Computed values

4H-SiC (P6_3mc), S(i) migration, q=+2, unpaired electrons: 2 by HSE06 (remark: The search reached its limit of time before it had tried every likely hop, so a lower path is likelier than usual; In r2SCAN, with 0 unpaired electrons, a form that isn't compact lies up to 1.0 eV below the one that the barrier counts from; In r2SCAN, in the spin of this record, a form with the displaced host atom further from the guest, or the host further rearranged, lies up to 0.4 eV below the lowest compact form; If the spin changes on the way, to 0 unpaired electrons, the barrier in r2SCAN could be as low as 2.37 eV; If the spin changes on the way, to 0 unpaired electrons, the barrier in HSE06 could be as low as 2.30 eV) -> migration barrier within the (0 0 1) plane 2.81 eV
ZnTe, As migration by the interstitial mechanism, zinc-blende, charge +1 by RPA+ on HSE06's orbitals (remark: this method missed its lab check) -> migration barrier in all three dimensions 0.82 eV
zinc-blende InP, V(P)-mediated Se(P) diffusion, q=+2 by r2SCAN (remark: The guest and the vacancy have formal charges of one sign, so they may repel, and be kept together only by the definition; this method missed its lab check) -> migration barrier in all three dimensions 2.35 eV
YOF (R-3m), Br migration by the interstitial mechanism, rhombohedral, charge -1 by r2SCAN (remark: In r2SCAN a form with the displaced host atom further from the guest, or the host further rearranged, lies up to 0.3 eV below the lowest compact form) -> migration barrier within the (0 0 1) plane 0.87 eV, migration barrier ΔEm in all three dimensions (upper limit) 2.77 eV
Al2O3 (R-3c), Ge migration by the interstitial mechanism, corundum, charge 0 by r2SCAN -> migration barrier within the (0 0 1) plane 1.99 eV, migration barrier ΔEm in all three dimensions (upper limit) 2.23 eV
CsF, F migration by the vacancy mechanism, rock-salt, charge +1 by CCSD(T) embedded in RPA+ -> energy barrier of the shortest elementary jump (4.25 Å) 0.52 eV
CdTe, Be migration by the interstitial mechanism, zinc-blende, charge +2 by RPA+ on HSE06's orbitals (remark: this method missed its lab check) -> migration barrier in all three dimensions 0.74 eV
ZnSe, Ge migration by the interstitial mechanism, zinc-blende, charge +2 by r2SCAN (remark: this method missed its lab check) -> migration barrier in all three dimensions 0.83 eV
BAs, Ca migration by the interstitial mechanism, zinc-blende, charge +2 by CCSD(T) embedded in RPA+ (remark: The region's orbitals weren't clearly set apart from the rest in both structures, so the two regions may not be alike; this method missed its lab check) -> migration barrier in all three dimensions 2.40 eV
bixbyite Y2O3, yttrium vacancy (V(Y)) diffusion, q=-3 by CCSD(T) embedded in RPA+ (remark: not checked against measurements) -> hopping barrier ΔEm for the second-shortest site-to-site jump (3.53 Å) 3.01 eV
antiperovskite Ca3BiN (Pm-3m), calcium vacancy (V(Ca)) diffusion, ion charge: 2, path: the easiest by r2SCAN on a learned potential's paths -> barrier height for migration 0.90 eV
fluorite-type NiSi2 (Fm-3m), F(i) migration by r2SCAN -> energy barrier for three-dimensional migration 1.00 eV
zinc-blende GaAs (F-43m), C(i) migration, q=0, unpaired electrons: 2 by HSE06 (remark: The search reached its limit of time before it had tried every likely hop, so a lower path is likelier than usual; If the spin changes on the way, to 0 unpaired electrons, the barrier in r2SCAN could be as low as 0.86 eV; If the spin changes on the way, to 0 unpaired electrons, the barrier in HSE06 could be as low as 0.87 eV) -> energy barrier for three-dimensional migration 1.12 eV
GaP (F-43m), Al migration by the vacancy mechanism, zinc-blende, on Ga's site, paired with a vacancy of Ga, charge -3 by r2SCAN -> energy barrier for three-dimensional migration 2.09 eV, highest saddle-point energy for solute jumps 1.87 eV
hexagonal BN (P6_3/mmc), V(N)-mediated As(N) diffusion, q=+1 by r2SCAN -> migration barrier within the (0 0 1) plane 5.01 eV, highest saddle-point energy for solute jumps 3.65 eV, migration barrier ΔEm in all three dimensions (upper limit) 5.09 eV
diamond-cubic Si, C(i) migration, q=0 by RPA+ on r2SCAN's orbitals -> migration barrier in all three dimensions 0.67 eV
wurtzite GaN, V(Ga)-mediated Zn(Ga) diffusion, q=-4 by RPA+ on HSE06's orbitals (remark: The guest and the vacancy have formal charges of one sign, so they may repel, and be kept together only by the definition; this method missed its lab check) -> migration energy within the (0 0 1) plane 2.25 eV
SnO, Na migration by the interstitial mechanism, tetragonal, charge +1 by r2SCAN (remark: this method missed its lab check) -> migration energy within the (0 0 1) plane 0.56 eV
hexagonal La2O3, V(La)-mediated Mg(La) diffusion, q=-4 by RPA+ on HSE06's orbitals (remark: The guest and the vacancy have formal charges of one sign, so they may repel, and be kept together only by the definition; In earlier runs, with structures that HSE06 relaxed itself, its barrier was 1.38 eV, so r2SCAN's may not suit this or the later methods; this method missed its lab check) -> migration energy within the (0 0 1) plane 1.53 eV
AgCoPaO4 (Imma), Ag(i) migration, ion charge: 1, path: the easiest by r2SCAN+U on a learned potential's paths -> barrier height for migration 0.09 eV
zircon-type ZrSiO4 (I4_1/amd), Fe(i) migration, q=+3, unpaired electrons: 5 by r2SCAN -> Em along [0 0 1] 0.34 eV, migration barrier ΔEm in all three dimensions (upper limit) 1.66 eV
GeO2, Ar migration by the interstitial mechanism, α-quartz, charge 0 by CCSD(T) embedded in RPA+ (remark: this method missed its lab check) -> Em along [0 0 1] 0.24 eV